Simulation summary

- hexagonal CaUF6 (P-6, No. 174): DFT (r2SCAN) total magnetic moment 0.00 μB/formula unit
- hexagonal InAlTe2 (P63mc, No. 186): hybrid DFT (HSE06) total magnetic moment 0.00 μB/formula unit
- trigonal BaSrNiF6 (P3m1, No. 156): DFT (LDA) (remark: another spin order may be lower) total magnetic moment 2.00 μB/formula unit
- tetragonal Pb2FeBiO6 (P4/mmm, No. 123): DFT (PBEsol) (remark: another spin order may be lower) total magnetic moment 3.67 μB/formula unit
- BaY2Te4 (Cm): r²SCAN+rVV10 total magnetic moment 0.00 μB/formula unit
- tetragonal MgFe2B2 (I4/mmm, No. 139): SOGGA11 total magnetic moment 0.00 μB/formula unit
- CrPdFe2Ni2 (Imm2): HSEsol (remark: not the ground state) total magnetic moment 12.24 μB/formula unit
- monoclinic CrWO4 (C2/m, No. 12): DFT (PBE) total magnetic moment 0.00 μB/formula unit
- rhombohedral Na3Sc3RhO8 (R-3m, No. 166): DFT (r2SCAN) total magnetic moment 0.00 μB/formula unit
- orthorhombic GdSI (Pmmn, No. 59): r²SCAN+rVV10 total magnetic moment 0.00 μB/formula unit
- cubic CoPtNi6 (Fm-3m, No. 225): DFT (PBEsol) (remark: another spin order may be lower) total magnetic moment 5.88 μB/formula unit
- trigonal LiTl2CrF6 (P-3m1, No. 164): DFT (r2SCAN) (remark: the magnetic order is undecided) total magnetic moment 3.0 μB/formula unit
- orthorhombic HfNiH3 (Cmcm, No. 63): DFT (r2SCAN) total magnetic moment 0.00 μB/formula unit
- orthorhombic NaMn2FeO4 (Pmn21, No. 31): r²SCAN+U total magnetic moment 5.00 μB/formula unit
- orthorhombic Cr2Ni2AgAu3 (Fmmm, No. 69): hybrid DFT (HSE06) (remark: another spin order may be lower) total magnetic moment 11.28 μB/formula unit
- tetragonal TaNiCo2 (P4/mmm, No. 123): DFT (r2SCAN) total magnetic moment 0.87 μB/formula unit
- rhombohedral Y2ScB4N (R-3m, No. 166): DFT (r2SCAN) total magnetic moment 0.00 μB/formula unit
- hexagonal K2CuZnSb2 (P-6m2, No. 187): r²SCAN+rVV10 total magnetic moment 0.00 μB/formula unit
- monoclinic Tl3MoF6 (P21/c, No. 14): r²SCAN+U (remark: the magnetic order is undecided) total magnetic moment 3.0 μB/formula unit
- cubic La3Pt3Bi4 (I-43d, No. 220): DFT (r2SCAN) total magnetic moment 0.00 μB/formula unit
- Tl2Zn3Se4 (Ibam): DFT (r2SCAN) total magnetic moment 0.00 μB/formula unit
- monoclinic Ta3As2O10F (C2, No. 5): DFT (PBEsol) total magnetic moment 0.00 μB/formula unit
- MgZnO2 (I41/amd): DFT (r2SCAN) total magnetic moment 0.00 μB/formula unit
- monoclinic Ba9Nb5Mo7O36 (C2, No. 5): DFT (PBEsol) total magnetic moment 0.00 μB/formula unit